{"compound": "C3H4Cl2CuN2S", "space_group": "P21/c", "method": "r²SCAN+rVV10", "field gradient Vzz (Cu) [×10²¹ V/m²]": -11.2, "field gradient's asymmetry (Cu)": 0.11, "quadrupole coupling size (Cu) [MHz]": 59.7, "highest NQR line (Cu) [MHz]": 29.9, "field gradient Vzz (S) [×10²¹ V/m²]": 15.0, "field gradient's asymmetry (S)": 0.27}
{"compound": "Ga₂Ru₂BaB", "space_group": "P4/mmm, #123", "method": "DFT (r2SCAN)", "field gradient Vzz (Ba) [×10²¹ V/m²]": -15.1, "field gradient's asymmetry (Ba)": 0.00, "quadrupole coupling size (Ba) [MHz]": 85.9, "highest NQR line (Ba) [MHz]": 43.0, "field gradient Vzz (Ru) [×10²¹ V/m²]": 7.54, "field gradient's asymmetry (Ru)": 0.81}